Computed values

ZrCuIn2 [P4/mmm, No. 123]
functional: r2SCAN
mean interband ε2 from 800 to 2500 nm: 19

non-crystalline Al-Hf-O (cation ratio Al:Hf = 75:25)
functional: r2SCAN+rVV10
remark: a learned potential made the glass; this method failed its lab check; its conductivities tend to be low
Allen-Feldman thermal conductivity at 300 K: 1.08 W/(m K)
thermal diffusivity at 300 K: 0.436 mm²/s